TaNiAl2 [I4/mmm] / DFT-PBE / unit cell volume 118.4 Å³ / number of formula units Z 2
α-quartz silica / SevenNet-l3i5 (machine-learned potential) / volume of the conventional unit cell 120.7 Å³ / number of atoms in the cell 9 / volume per atom 13.41 Å³
orthorhombic SrLaGa intermetallic [No. 62] / DFT-r2SCAN / unit cell volume 395.8 Å³ / number of atoms in the cell 12
orthorhombic Sc₂Pt intermetallic [No. 62] / DFT-PBE / unit cell volume 246.5 Å³ / number of formula units Z 4
trigonal In₂AlP₂Sb [No. 164] / PET-MAD-S 1.6 (machine-learned potential) / cell volume 128.4 Å³ / number of formula units Z 1 / volume per atom 21.41 Å³
L21 TaCo₂Al / DFT-PBEsol / unit cell volume (16 atoms) 204.2 Å³
monoclinic FeCo₄Pd₃ intermetallic [No. 6] / PET-OMat-S (machine-learned potential) / conventional cell volume 103.3 Å³ / number of formula units Z 1
hexagonal praseodymium neodymium telluride PrNdTe₂ [No. 186] / r²SCAN+rVV10 / conventional cell volume (Z = 2) 258.4 Å³ / volume per atom 32.30 Å³
trigonal hafnium zirconium molybdenum nitride HfZr₃Mo₂N₆ [No. 164] / PET-MAD-S 1.6 (machine-learned potential) / unit cell volume 139.6 Å³ / number of atoms in the cell 12
BeZn2Se3 [P3m1] / optB86b-vdW / unit cell volume 126.6 Å³ / number of formula units Z 1
monoclinic strontium magnesium tin nitride SrMg₃SnN₄ [No. 8] / DFT-r2SCAN / volume of the conventional unit cell 254.3 Å³ / number of atoms in the cell 18
orthorhombic thallium palladium selenide Tl₂PdSe₂ [No. 55] / r²SCAN+rVV10 / volume of the conventional unit cell 253.6 Å³ / number of formula units Z 2
cubic AlB₃Sb₄ [No. 215] / DFT (LDA) / cell volume V (8 atoms) 160.6 Å³
B2 RhIn / DFT-r2SCAN / unit cell volume (2 atoms) 32.89 Å³
monoclinic Ta₃VN₄O₄ [No. 8] / rSCAN / unit cell volume (Z = 2) 311.3 Å³
cubic Ir₇Ga intermetallic [No. 225] / DFT-HSE06 / cell volume (32 atoms) 447.5 Å³
monoclinic tin bismuth antimonide SnBi₂Sb [No. 12] / DFT-PBEsol / conventional cell volume 247.0 Å³ / number of formula units Z 2 / volume per atom 30.88 Å³
hexagonal manganese telluride [No. 194] / DFT-PBEsol (remark: not the ground state) / cell volume (4 atoms) 83.34 Å³ / volume per atom 20.83 Å³
monoclinic Rb₆Cl₂I₃Br [No. 5] / DFT-PBEsol / conventional cell volume 1020 Å³ / number of formula units Z 2 / volume per atom 42.52 Å³
cubic Ti₂MoAl intermetallic [No. 225] / DFT-PBEsol / unit cell volume 248.6 Å³ / number of formula units Z 4 / volume per atom 15.54 Å³
La2CuTaN4 [P4/mmm] / DFT-r2SCAN / conventional cell volume (Z = 1) 127.3 Å³
Ti2NbSi2 [P4/mbm] / DFT-HSE06 / unit cell volume (10 atoms) 151.8 Å³
tetragonal calcium copper silicide CaCu₃Si [No. 107] / DFT (LDA) / volume of the conventional unit cell 154.0 Å³ / number of atoms in the cell 10
tetragonal YPt₈ intermetallic [No. 139] / DFT-r2SCAN / unit cell volume 290.5 Å³ / number of atoms in the cell 18